First-principles data

According to r2SCAN, Na2K4TeO6 [P21/c] (300 K) has a lattice contribution to the thermal conductivity parallel to a of 1.4 W/m·K, a κph ∥ b of 1.4 W/m·K and a lattice thermal conductivity along [001] of 1.6 W/m·K. According to r2SCAN, MgInAlO4 [P4122] (at 300 K) has a lattice contribution to the thermal conductivity parallel to a of 19 W/m·K, a κph ∥ b of 19 W/m·K and a lattice thermal conductivity along [001] of 20 W/m·K. At the r2SCAN level, Sr3LiAs2H [Pnma] (600 K) shows a κph of 1.2 W/m·K, a lattice thermal conductivity κl in the absence of isotopic disorder of 1.2 W/m·K, a lattice thermal conductivity at a grain size of 100 nm of 1.0 W/m·K, a lattice thermal diffusivity of 0.73 mm²/s, a constant-volume heat capacity of 1.62 MJ/(m³ K) and a heat-capacity-weighted mean anharmonic linewidth relative to frequency (%) of 5.0. According to r2SCAN, Sc4N2S3 [C2/m] (600 K) has a lattice contribution to the thermal conductivity parallel to a of 3.6 W/m·K, a κph ∥ b of 6.0 W/m·K and a lattice thermal conductivity along [001] of 3.7 W/m·K. According to r²SCAN+U, Ga4MnO8 [C2/m] (300 K) has a κph of 18 W/m·K, a lattice thermal conductivity κl in the absence of isotopic disorder of 18 W/m·K, a lattice thermal conductivity at a grain size of 100 nm of 9.9 W/m·K, a lattice thermal diffusivity of 6.4 mm²/s, a constant-volume heat capacity of 2.76 MJ/(m³ K) and a heat-capacity-weighted mean anharmonic linewidth relative to frequency (%) of 1.2. At the r2SCAN level, orthorhombic Sr2Ge [Pnma] (at 600 K) shows a lattice contribution to the thermal conductivity parallel to a of 0.68 W/m·K, a κph ∥ b of 0.70 W/m·K and a lattice thermal conductivity along [001] of 0.75 W/m·K. According to r²SCAN+rVV10, InBiSeS2 [P21/m] (300 K) has a lattice contribution to the thermal conductivity parallel to a of 0.89 W/m·K, a κph ∥ b of 1.5 W/m·K and a lattice thermal conductivity along [001] of 1.0 W/m·K. According to r2SCAN, Ca3MoO6 [P21/c] (at 300 K) has a κph of 2.3 W/m·K, a lattice thermal conductivity κl in the absence of isotopic disorder of 2.3 W/m·K, a lattice thermal conductivity at a grain size of 100 nm of 2.0 W/m·K, a lattice thermal diffusivity of 0.89 mm²/s, a constant-volume heat capacity of 2.56 MJ/(m³ K) and a heat-capacity-weighted mean anharmonic linewidth relative to frequency (%) of 4.9. At the r²SCAN+rVV10 level, AuAsSe [Pca21] (600 K) shows a κph of 3.6 W/m·K, a lattice thermal conductivity κl in the absence of isotopic disorder of 3.6 W/m·K, a lattice thermal conductivity at a grain size of 100 nm of 2.5 W/m·K, a lattice thermal diffusivity of 2.1 mm²/s, a constant-volume heat capacity of 1.75 MJ/(m³ K) and a heat-capacity-weighted mean anharmonic linewidth relative to frequency (%) of 1.8. According to r²SCAN+rVV10, Ca4BaTe5 [C2/m] (300 K) has a κph of 3.9 W/m·K, a lattice thermal conductivity κl in the absence of isotopic disorder of 3.9 W/m·K, a lattice thermal conductivity at a grain size of 100 nm of 2.5 W/m·K, a lattice thermal diffusivity of 3.3 mm²/s, a constant-volume heat capacity of 1.18 MJ/(m³ K) and a heat-capacity-weighted mean anharmonic linewidth relative to frequency (%) of 1.6. At the r²SCAN+rVV10 level, AlSr3As3 [Cmce] (600 K) shows a κph of 0.99 W/m·K, a lattice thermal conductivity κl in the absence of isotopic disorder of 0.99 W/m·K, a lattice thermal conductivity at a grain size of 100 nm of 0.82 W/m·K, a lattice thermal diffusivity of 0.69 mm²/s, a constant-volume heat capacity of 1.44 MJ/(m³ K) and a heat-capacity-weighted mean anharmonic linewidth relative to frequency (%) of 3.2. According to r2SCAN, AlN (aluminium nitride) [P42/mnm] (600 K) has a κph of 94 W/m·K, a lattice thermal conductivity κl in the absence of isotopic disorder of 94 W/m·K, a lattice thermal conductivity at a grain size of 100 nm of 47 W/m·K, a lattice thermal diffusivity of 29 mm²/s, a constant-volume heat capacity of 3.30 MJ/(m³ K) and a heat-capacity-weighted mean anharmonic linewidth relative to frequency (%) of 0.60. At the r2SCAN level, double perovskite strontium yttrium tantalate (600 K) shows a κph of 1.8 W/m·K, a lattice thermal conductivity κl in the absence of isotopic disorder of 1.8 W/m·K, a lattice thermal conductivity at a grain size of 100 nm of 1.7 W/m·K, a lattice thermal diffusivity of 0.66 mm²/s, a constant-volume heat capacity of 2.78 MJ/(m³ K) and a heat-capacity-weighted mean anharmonic linewidth relative to frequency (%) of 7.1. At the r2SCAN level, clinopyroxene ZnSiO3 [C2/c] (at 300 K) shows a lattice contribution to the thermal conductivity parallel to a of 2.2 W/m·K, a κph ∥ b of 1.8 W/m·K and a lattice thermal conductivity along [001] of 4.9 W/m·K. At the r²SCAN+U level, CrAsO4 [Pnma] (at 600 K) shows a lattice contribution to the thermal conductivity parallel to a of 7.8 W/m·K, a κph ∥ b of 8.8 W/m·K and a lattice thermal conductivity along [001] of 7.7 W/m·K. According to r²SCAN+rVV10, GeTe (germanium(II) telluride) [Pnma] (600 K) has a κph of 1.4 W/m·K, a lattice thermal conductivity κl in the absence of isotopic disorder of 1.4 W/m·K, a lattice thermal conductivity at a grain size of 100 nm of 1.2 W/m·K, a lattice thermal diffusivity of 0.96 mm²/s, a constant-volume heat capacity of 1.45 MJ/(m³ K) and a heat-capacity-weighted mean anharmonic linewidth relative to frequency (%) of 3.0.